{"formula": "B2LuO6Y", "sg": "R-3", "xc": "r2SCAN0", "unit-cell volume (hexagonal axes, 30 atoms) [Å³]": 343.8}
{"formula": "InO6Sb3", "sg": "P-1", "xc": "HSE06 hybrid DFT", "unit-cell volume (20 atoms) [Å³]": 402.4}
{"formula": "C2N3Ti5", "sg": "C2/m", "xc": "DFT (PBEsol)", "unit cell volume [Å³]": 191.2, "number of formula units Z": 2, "volume per atom [Å³]": 9.561}
{"formula": "AsBiGa2", "sg": "P3m1", "xc": "SevenNet-0 (machine-learned potential)", "unit cell volume [Å³]": 112.9, "number of formula units Z": 1, "volume per atom [Å³]": 28.23}
{"formula": "TlGaSeTe", "sg": "R3m", "xc": "PBE+D3(BJ)", "unit cell volume (hexagonal axes) [Å³]": 356.0, "number of formula units Z": 3}
{"formula": "BBaS4Y", "sg": "C2/m", "xc": "DFT (PBEsol)", "volume of the conventional unit cell (28 atoms) [Å³]": 621.9}
{"formula": "MgPd", "sg": "P4/mmm", "xc": "r2SCAN meta-GGA", "unit cell volume [Å³]": 31.34, "number of atoms in the cell": 2}
{"formula": "Ca2GeSe4", "sg": "P21/m", "xc": "DFT (PBEsol)", "volume of the unit cell [Å³]": 353.4, "number of formula units Z": 2}
{"formula": "AuCuK2Te2", "sg": "C2/m", "xc": "DFT-LDA", "unit-cell volume [Å³]": 387.3, "number of formula units Z": 2}
{"formula": "CrLu2O6", "sg": "C2/c", "xc": "r2SCAN meta-GGA", "cell volume V [Å³]": 420.8, "number of atoms in the cell": 36, "volume per atom [Å³]": 11.69}
{"formula": "CeSSb", "sg": "P4/nmm", "xc": "r2SCAN+rVV10", "unit cell volume (6 atoms) [Å³]": 152.8, "volume per atom [Å³]": 25.46}
{"formula": "Cs2MgSnTe4", "sg": "I-42m", "xc": "r2SCAN+rVV10", "cell volume V (16 atoms) [Å³]": 618.9}
{"formula": "MgS3TeZn3", "sg": "P3m1", "xc": "DFT-LDA", "unit cell volume [Å³]": 174.7, "number of atoms in the cell": 8, "volume per atom [Å³]": 21.84}
{"formula": "C2Ge2NbSi3", "sg": "Amm2", "xc": "DFT (PBEsol)", "unit cell volume [Å³]": 249.4, "number of formula units Z": 2, "volume per atom [Å³]": 15.59}
{"formula": "L1₂-ordered AgPt3", "xc": "optB86b-vdW", "unit cell volume [Å³]": 62.61, "number of formula units Z": 1}
{"formula": "O8Ti3Zr", "sg": "P-4m2", "xc": "PET-MAD-S 1.6 (machine-learned potential)", "unit cell volume [Å³]": 145.1, "number of formula units Z": 1}